First-principles data

Task: estimate the r2SCAN with HSE06's shift result for amorphous In62Al38 oxide (remark: a learned potential made the glass).
Answer: refractive index n at λ = 633 nm 1.944

Task: estimate the r2SCAN with HSE06's shift result for glassy In0.71Zn0.29O1.355 (remark: a learned potential made the glass).
Answer: refractive index n at λ = 633 nm 2.166